1. hexagonal PbTi$_{3}$ (P6$_{3}$/mmc): r²SCAN+rVV10 conventional cell volume (Z = 2) 145.7 Å³
2. triclinic ordered H$_{2}$Mg$_{0.5}$Cd$_{0.5}$O$_{2}$ (P1): r²SCAN+D3(BJ)-ATM conventional cell volume (10 atoms) 87.91 Å³, volume per atom 8.791 Å³
3. CaPdAuGa2 (P4/nmm): r²SCAN+rVV10 conventional cell volume 191.1 Å³, number of formula units Z 2, volume per atom 19.11 Å³
4. cubic Au$_{3}$PtMg$_{4}$Sb$_{4}$ (P$\bar{4}$3m): GGA-PBEsol conventional cell volume 261.9 Å³, number of atoms in the cell 12
5. orthorhombic VDy$_{2}$O$_{5}$ (Pnma): r²SCAN+U conventional cell volume (Z = 4) 421.8 Å³, volume per atom 13.18 Å³
6. tetragonal Au$_{2}$PtCd$_{3}$ (P4/mmm): GGA-PBEsol conventional cell volume 106.4 Å³, number of formula units Z 1
7. hexagonal Sn$_{6}$Mn$_{6}$Mg (P6/mmm): GGA-PBEsol conventional cell volume 219.0 Å³, number of atoms in the cell 13
8. cubic TaScRa$_{2}$O$_{6}$ (Fm$\bar{3}$m): r²SCAN conventional cell volume 578.8 Å³, number of formula units Z 4
9. hexagonal Cs$_{3}$ClBr$_{2}$ (P$\bar{6}$m2): r²SCAN conventional cell volume 279.7 Å³, number of formula units Z 1, volume per atom 46.62 Å³
10. tetragonal In$_{4}$AuPd (P4/mmm): HSE12s+SOC conventional cell volume (6 atoms) 135.4 Å³
11. rhombohedral Zn$_{2}$MgSr (R$\bar{3}$m): r²SCAN+SOC conventional cell volume (hexagonal axes) 304.4 Å³, number of atoms in the cell 12
12. monoclinic CoIrMn$_{2}$ (C2/m): PET-OMat-S (machine-learned potential) (remark: not the ground state) conventional cell volume (Z = 2) 93.86 Å³, volume per atom 11.73 Å³
13. trigonal Hf$_{2}$TiC$_{2}$N (P3m1): revPBE conventional cell volume 70.32 Å³, number of formula units Z 1
14. tetragonal Zn$_{5}$Au$_{4}$Ag (P4/mmm): r²SCAN conventional cell volume 155.8 Å³, number of atoms in the cell 10, volume per atom 15.58 Å³
15. AcY2Tl3Te6 (C2/m): GGA-PBEsol conventional cell volume (Z = 2) 833.9 Å³
16. orthorhombic PtZrGe (Pnma): PET-OMat-S (machine-learned potential) conventional cell volume 208.8 Å³, number of formula units Z 4